crystal, symmetry, theory, result
InTaSe4, C2/m, r2SCAN+rVV10, plasma frequency 0.45 eV; Fermi-surface rms average of vF 2.82 ×10⁵ m/s; ρλ 761 ×10⁻¹⁶ Ω m²; lowest free-carrier plasma energy 0.17 eV; plasma frequency along the direction where it is highest 0.71 eV; ρλ along the most favorable axis 326 ×10⁻¹⁶ Ω m²
Ni3PtGa2, Cmmm, r2SCAN, plasma frequency 4.10 eV; Fermi-surface rms average of vF 4.20 ×10⁵ m/s; ρλ 13.0 ×10⁻¹⁶ Ω m²; lowest free-carrier plasma energy 3.32 eV; plasma frequency along the direction where it is highest 4.90 eV; ρλ along the most favorable axis 9.58 ×10⁻¹⁶ Ω m²
Ag2InSiTe4, Fmm2, r2SCAN+rVV10, plasma frequency 2.81 eV; Fermi-surface rms average of vF 6.96 ×10⁵ m/s; ρλ 47.8 ×10⁻¹⁶ Ω m²; lowest free-carrier plasma energy 1.03 eV; plasma frequency along the direction where it is highest 4.62 eV; ρλ along the most favorable axis 18.6 ×10⁻¹⁶ Ω m²
LaNiCuZn, R3m, r2SCAN, plasma frequency 4.54 eV; Fermi-surface rms average of vF 4.34 ×10⁵ m/s; ρλ 12.0 ×10⁻¹⁶ Ω m²; lowest free-carrier plasma energy 3.31 eV; plasma frequency along the direction where it is highest 5.04 eV; ρλ along the most favorable axis 10.1 ×10⁻¹⁶ Ω m²
La2CuIn8, P4/mmm, r2SCAN, plasma frequency 4.53 eV; Fermi-surface rms average of vF 6.97 ×10⁵ m/s; ρλ 18.0 ×10⁻¹⁶ Ω m²; lowest free-carrier plasma energy 3.68 eV; plasma frequency along the direction where it is highest 4.91 eV; ρλ along the most favorable axis 15.9 ×10⁻¹⁶ Ω m²
TiRh8Sn2, Immm, r2SCAN, plasma frequency 3.12 eV; Fermi-surface rms average of vF 3.46 ×10⁵ m/s; ρλ 19.5 ×10⁻¹⁶ Ω m²; lowest free-carrier plasma energy 2.54 eV; plasma frequency along the direction where it is highest 3.64 eV; ρλ along the most favorable axis 15.4 ×10⁻¹⁶ Ω m²
Ba3RhAg, P21/m, r2SCAN, plasma frequency 2.00 eV; Fermi-surface rms average of vF 3.80 ×10⁵ m/s; ρλ 49.5 ×10⁻¹⁶ Ω m²; lowest free-carrier plasma energy 1.61 eV; plasma frequency along the direction where it is highest 2.18 eV; ρλ along the most favorable axis 43.0 ×10⁻¹⁶ Ω m²
Ti2Co2IrPtZn2, P-4m2, r2SCAN, plasma frequency 3.45 eV; Fermi-surface rms average of vF 4.54 ×10⁵ m/s; ρλ 19.8 ×10⁻¹⁶ Ω m²; lowest free-carrier plasma energy 3.41 eV; plasma frequency along the direction where it is highest 3.53 eV; ρλ along the most favorable axis 19.5 ×10⁻¹⁶ Ω m²
Eu2Pt2O7, Fd-3m, r2SCAN, plasma frequency 0.70 eV; Fermi-surface rms average of vF 0.76 ×10⁵ m/s; ρλ 101 ×10⁻¹⁶ Ω m²; charge-current spin polarization Pj 98 %
LaY2Pd2Al7, R-3m, r2SCAN, plasma frequency 4.02 eV; Fermi-surface rms average of vF 5.34 ×10⁵ m/s; ρλ 17.1 ×10⁻¹⁶ Ω m²; lowest free-carrier plasma energy 3.11 eV; plasma frequency along the direction where it is highest 4.41 eV; ρλ along the most favorable axis 14.4 ×10⁻¹⁶ Ω m²
CaLaPtSi3, Fmmm, r2SCAN, plasma frequency 1.90 eV; Fermi-surface rms average of vF 3.80 ×10⁵ m/s; ρλ 56.1 ×10⁻¹⁶ Ω m²; lowest free-carrier plasma energy 1.55 eV; plasma frequency along the direction where it is highest 2.27 eV; ρλ along the most favorable axis 41.3 ×10⁻¹⁶ Ω m²
MnNiP2, Pmc21, r2SCAN, plasma frequency 2.40 eV; Fermi-surface rms average of vF 2.75 ×10⁵ m/s; ρλ 25.1 ×10⁻¹⁶ Ω m²; lowest free-carrier plasma energy 1.41 eV; plasma frequency along the direction where it is highest 2.97 eV; ρλ along the most favorable axis 16.1 ×10⁻¹⁶ Ω m²
Mg3Pd2Zn2Ga4, P-3m1, r2SCAN, plasma frequency 6.38 eV; Fermi-surface rms average of vF 9.54 ×10⁵ m/s; ρλ 12.0 ×10⁻¹⁶ Ω m²; lowest free-carrier plasma energy 5.93 eV; plasma frequency along the direction where it is highest 6.59 eV; ρλ along the most favorable axis 11.4 ×10⁻¹⁶ Ω m²
Ca3Fe2Ni4, C2/m, r2SCAN, plasma frequency 2.28 eV; Fermi-surface rms average of vF 2.53 ×10⁵ m/s; ρλ 28.2 ×10⁻¹⁶ Ω m²; lowest free-carrier plasma energy 1.18 eV; plasma frequency along the direction where it is highest 2.89 eV; ρλ along the most favorable axis 19.9 ×10⁻¹⁶ Ω m²
La5AlS4, I4/m, r2SCAN+rVV10, plasma frequency 3.02 eV; Fermi-surface rms average of vF 4.91 ×10⁵ m/s; ρλ 27.7 ×10⁻¹⁶ Ω m²; lowest free-carrier plasma energy 2.73 eV; plasma frequency along the direction where it is highest 3.52 eV; ρλ along the most favorable axis 21.0 ×10⁻¹⁶ Ω m²
Y8Ni2Ru, C2/m, r2SCAN, plasma frequency 2.36 eV; Fermi-surface rms average of vF 2.39 ×10⁵ m/s; ρλ 22.3 ×10⁻¹⁶ Ω m²; lowest free-carrier plasma energy 1.80 eV; plasma frequency along the direction where it is highest 3.08 eV; ρλ along the most favorable axis 13.5 ×10⁻¹⁶ Ω m²